GGA-PBEsol predicts that CaGeIn in C2/m, monoclinic (with the lattice vectors of SrInGe) has a λe-ph of 0.596 and a 300 K electron mean free path of 5.601 nm. r2SCAN meta-GGA gives Ir7Ti in Fm-3m, cubic a λe-ph of 0.407 and a 300 K electron mean free path of 8.239 nm. GGA-PBEsol predicts that IrNbZn in Cmcm, orthorhombic (remark: doubtful) has a λe-ph of 0.960 and a 300 K electron mean free path of 3.651 nm. GGA-PBEsol gives NbP2 in Immm, orthorhombic (remark: doubtful) a λe-ph of 0.178 and a 300 K electron mean free path of 12.81 nm. r2SCAN meta-GGA gives HfN4Nb2W in Pmm2, orthorhombic (remark: doubtful) a λe-ph of 0.141 and a 300 K electron mean free path of 14.57 nm.